Formula	Space group	Theory	Volume [Å³/atom]
CsRbSnCl6	F-43m	PBEsol	30